- (N$_{2}$S$_{3}$)(HSO$_{4}$) in P$\bar{1}$, No. 2: r2SCAN+D4 net moment 0.00 μB/formula unit
- GeTc$_{2}$O$_{6}$ in P4$_{2}$/mnm, No. 136: r²SCAN net moment 0.00 μB/formula unit
- V$_{4}$CrC$_{4}$ in I4/m, No. 87: r²SCAN net moment 0.00 μB/formula unit
- ScIn$_{2}$ in Cmmm, No. 65: r²SCAN net moment 0.00 μB/formula unit
- BaRu2O6 in Pbam: r²SCAN net moment 0.00 μB/formula unit
- CaGa$_{2}$Ge$_{2}$ in P$\bar{3}$m1, No. 164: r²SCAN net moment 0.00 μB/formula unit
- ZrTeSe in P2$_{1}$/m, No. 11: optB86b-vdW net moment 0.00 μB/formula unit
- Li$_{5}$Be$_{4}$N$_{3}$ in R$\bar{3}$m, No. 166: r²SCAN net moment 0.00 μB/formula unit
- Ca$_{5}$Pd$_{2}$Sb in I4/mcm, No. 140: r²SCAN net moment 0.00 μB/formula unit
- ZrCo$_{3}$Ge$_{3}$ in Pnma, No. 62: r²SCAN net moment 0.00 μB/formula unit
- Ba$_{2}$PdO$_{3}$ in Immm, No. 71: r2SCAN+rVV10 net moment 0.00 μB/formula unit
- EuPdCu$_{4}$ in P$\bar{6}$m2, No. 187: r²SCAN net moment 7.0 μB/formula unit
- BiFeO$_{3}$ in R3c, No. 161: PBE (remark: not the ground state) net moment 4.02 μB/formula unit
- ScGa3O6 in R3: r²SCAN net moment 0.00 μB/formula unit
- MnPdPtO$_{6}$ in P312, No. 149: r2SCAN+rVV10 (remark: another spin order may be lower) net moment 3.00 μB/formula unit
- ScCoB$_{4}$ in Pbam, No. 55: r²SCAN net moment 0.00 μB/formula unit
- MgPtPb in F$\bar{4}$3m, No. 216: r2SCAN+rVV10 net moment 0.00 μB/formula unit
- Cu$_{3}$In$_{5}$As$_{2}$Se$_{6}$ in I$\bar{4}$3m, No. 217: r2SCAN+rVV10 net moment 0.00 μB/formula unit
- LiTlCoS$_{2}$ in Imma, No. 74: r²SCAN net moment 0.00 μB/formula unit
- VPt$_{9}$Sn$_{2}$ in P4/mmm, No. 123: r²SCAN net moment 1.30 μB/formula unit
- Ga$_{7}$GeAs$_{3}$S$_{4}$ in R3m, No. 160: r2SCAN+rVV10 net moment 0.00 μB/formula unit
- HfNb$_{2}$V$_{3}$N$_{6}$ in P312, No. 149: r²SCAN (remark: doubtful; another spin order may be lower) net moment 0.94 μB/formula unit
- beta-Mn2V2O7 in C2/m: PBEsol net moment 10.00 μB/formula unit
- RbSrTiNbO$_{6}$ in Cm, No. 8: r²SCAN net moment 0.00 μB/formula unit